Simulation summary

CsRbRu<sub>2</sub>O<sub>8</sub> in C2/m; r²SCAN; ΔE<sub>hull</sub> 16 meV per atom; cohesive energy of the solid 4.27 eV/atom; crystallographic density D<sub>x</sub> 3.89 g/cc
K<sub>2</sub>TiS<sub>3</sub> in C2/c; r²SCAN+rVV10; C11 40.7 GPa; C12 21.1 GPa; C13 11.1 GPa; C22 59.6 GPa; C23 23.4 GPa; C33 76.4 GPa
Li<sub>5</sub>PTe in P4/mmm; MACE-MPA-0 (machine-learned potential); bulk modulus B<sub>0</sub> 40 GPa
CoIn<sub>2</sub> in P4/mmm; r²SCAN; zz component of the Co electric-field-gradient tensor in its principal axis system 1.60 ×10²¹ V/m²; EFG asymmetry (Co) 0.00; modulus of the cobalt nuclear quadrupole coupling e²Qq/h 16.2 MHz; Co NQR frequency ν<sub>NQR</sub> (highest line) 3.48 MHz; zz component of the In electric-field-gradient tensor in its principal axis system 22.4 ×10²¹ V/m²; EFG asymmetry (In) 0.60
gadolinium chromate(V) (GdCrO<sub>4</sub>) in I4<sub>1</sub>22; r²SCAN+U and HSE06; ω<sub>LO</sub>,max 939 1/cm
Ca<sub>3</sub>Pt<sub>8</sub>Ge in R3m; r²SCAN; distance between the nearest platinum and germanium atoms 2.53 angstrom; d<sub>NN</sub>(Pt–Pt) 2.66 angstrom; distance between the nearest calcium and platinum atoms 2.98 angstrom
Rb<sub>2</sub>Mg<sub>5</sub>As<sub>4</sub> in Cmcm, As<sub>i</sub>, growth conditions most conducive to defect formation; r²SCAN+rVV10 with HSE06 band edges; formation energy in the +1 charge state with the Fermi level at the valence band maximum 1.49 eV; formation energy in the 0 charge state with the Fermi level at the valence band maximum 1.92 eV; formation energy in the -1 charge state with the Fermi level at the valence band maximum 3.16 eV
SrP in P-62m; phonons at Γ and the response to a field (r²SCAN); relative permittivity ε<sub>r</sub> (static, AMSET input) 11.3; effective POP energy 31 meV